Calculated properties

At the DFT (r2SCAN) level, HfFe₄Cu (space group #216) shows a total magnetic moment of 8.92 μB per formula unit.
According to hybrid DFT (HSE06), SrRh2O6 (space group P-31m) (remark: other calculations of this phase find no net moment) has a magnetic moment of 4.00 μB/formula unit.
At the DFT (r2SCAN) level, Pb₃MgTa₂O₉ (space group #156) shows a total spin moment per formula unit of 0.00 μB.
At the optB88-vdW level, Mn₄Pt₂CuAu (space group #21) shows a net moment of 0.17 μB/formula unit.
At the DFT (r2SCAN) level, LaRhGe (space group #62) shows a magnetic moment per formula unit of 0.00 μB.
At the DFT-PBEsol level, ZrCoCu₄ (space group #216) shows a net moment of 0.48 μB/formula unit.
At the r²SCAN+rVV10 level, Cs₂ThI₆ (space group #225) shows a magnetic moment per formula unit of 0.00 μB.
At the DFT (r2SCAN) level, KCuCoSe₂ (space group #119) shows a total spin moment of 0.00 μB/formula unit.
At the hybrid DFT (HSE06) level, RhCo₃Ni₂Cu₆ (space group #139) (remark: another spin order may be lower) shows a total spin moment of 9.82 μB per formula unit.
According to HSEsol, Co₅Ni₃Pt₂ (space group #38) (remark: doubtful: the cells may be in different spin or electronic states, so their differences needn't come from the stated change; another spin order may be lower) has a total spin moment of 13.29 μB/formula unit.
At the AM05 level, CoNiAg₂ (space group #187) (remark: another spin order may be lower) shows a total magnetic moment of 2.01 μB per formula unit.
At the hybrid DFT (HSE06) level, LiBaInAs₂ (space group #66) shows a magnetic moment per formula unit of 0.00 μB.